Crystal, Space group, Functional, Result
BeB4 (beryllium tetraboride), I4/m, r2SCAN meta-GGA, width of the photon-energy interval showing hyperbolic behaviour 0.00 eV; C*_ab 3; lightness L* 94; a* 1; colour coordinate b* 2; minimum plasma energy over polarizations 13.21 eV
GeTi2, P63/mmc, r2SCAN+rVV10, width of the photon-energy interval showing hyperbolic behaviour 0.00 eV; C*_ab 4; lightness L* 77; a* -2; colour coordinate b* 3; planar-surface α_s 43 %
GeMoSi, I4mm, r2SCAN meta-GGA, width of the photon-energy interval showing hyperbolic behaviour 0.00 eV; C*_ab 3; lightness L* 78.5; a* -3; colour coordinate b* 0.0; minimum plasma energy over polarizations 2.03 eV